Task: estimate the PBEsol on HSE06 bands with spin–orbit coupling result for electrons in ferroelectric LiNbO3 (R3c) (remark: Along at least one direction, the mobility isn't converged; The power factor isn't converged with the carriers' mesh of wavevectors).
Answer: effective DOS N_eff (T = 300 K) 27 ×10¹⁹ per cm³, S (model, 1e18 cm⁻³, 300 K) -650 μV/K, modeled maximum power factor at 300 K 10 μW/(cm K²), high-frequency dielectric constant 4.60, static relative permittivity 33.4 and maximum phonon energy 110 meV